Compound; Space group; Functional; Result
KNbCl₆ (potassium hexachloroniobate(V)); C2/c, #15; r2SCAN+rVV10; "unit cell volume 827.2 Å³; number of atoms in the cell 32"
Os4GeSi3; R3; PET-OMat-S (machine-learned potential); "unit cell volume (hexagonal axes) 338.7 Å³; number of formula units Z 3; volume per atom 14.11 Å³"
GeSn2N4; P21/m; PET-OMat-S (machine-learned potential); "volume of the unit cell (Z = 2) 218.8 Å³; volume per atom 15.63 Å³"
InAlTe₃ (indium aluminum telluride); Cmc2₁, #36; MACE-MPA-0+D3(BJ) (machine-learned potential); "unit-cell volume 630.4 Å³; number of formula units Z 4"
KPtTaTe₃ (potassium platinum tantalum telluride); P2₁/m, #11; r2SCAN; "unit cell volume 341.5 Å³; number of atoms in the cell 12"
LaYHfSe5; P4/nmm; r2SCAN+rVV10; cell volume V (16 atoms) 441.0 Å³
Na₄CrO₅ (sodium chromium oxide); I4, #79; r2SCAN+U; "unit cell volume 237.4 Å³; number of formula units Z 2; volume per atom 11.87 Å³"
NbGa₃B₂ (niobium gallium boride); P1̄, #2; r2SCAN; "unit cell volume 1037 Å³; number of atoms in the cell 72; volume per atom 14.40 Å³"
B2 C2 Ge3 Zn3; P6̄m2, #187; SCAN; "conventional cell volume (10 atoms) 128.1 Å³; volume per atom 12.81 Å³"
CsTlF₂ (cesium thallium fluoride); P2₁/m, #11; r2SCAN+rVV10; "cell volume V 186.7 Å³; number of atoms in the cell 8"
Ge1 O4 Ti1; I4̄, #82; HSE06; "cell volume V 256.0 Å³; number of atoms in the cell 12"
B2 ScCd; Pm-3m; PET-OMat-S (machine-learned potential); "cell volume V 44.56 Å³; number of atoms in the cell 2"